Calculations on CaHg2As2 (space group P-3m1) with r2SCAN yield a total spin moment per formula unit of 0.00 μB. Calculations on Hg2W2TeSe3 (space group P3m1) with r2SCAN+rVV10 yield a total spin moment of 0.00 μB/formula unit. With r2SCAN, we obtain for Ti2Ta2O9 (space group Cmcm) a net magnetic moment of 0.00 μB/formula unit. Calculations on CsPb2MoF8 (space group P-1) with r2SCAN+U yield a net moment of 0.00 μB per formula unit. Calculations on Ba4S (space group Pm-3m) with r2SCAN+rVV10 yield a magnetic moment of 0.00 μB/formula unit. Calculations on W3SiN5 (space group P-6m2) with r2SCAN yield a total spin moment per formula unit of 0.00 μB. Calculations on Ge4SbPTe4 (space group R3m) with r2SCAN yield a net moment per formula unit of 0.00 μB. With r2SCAN, we obtain for Pu2Ru2CP2 (space group C2/m) a net magnetic moment per formula unit of 0.00 μB. With r2SCAN+SOC, we obtain for CaCr2O6 (space group C2/m) (remark: other calculations of this phase find no net moment) a total magnetic moment per formula unit of 2.00 μB. Calculations on Li2MnF6 (space group P-3m1) with PBE yield a net magnetic moment of 3.00 μB/formula unit. With r2SCAN, we obtain for MnTiN2 (space group P3m1) a total magnetic moment of 0.00 μB per formula unit. Calculations on Hf2Mo (space group C2/m) with r2SCAN yield a magnetic moment per formula unit of 0.00 μB.